Formula & Symmetry & Method & 532 nm k value of the film & n (film, λ = 532 nm) \\
\hline
wurtzite GaN & - & r2SCAN with the gap of HSE06, with independent particles & 0.00 & 2.31 \\
CaHg$_{3}$O$_{12}$Ti$_{4}$ & Im$\bar{3}$ & r2SCAN with the gap of HSE06, with independent particles & 0.00 & 2.70 \\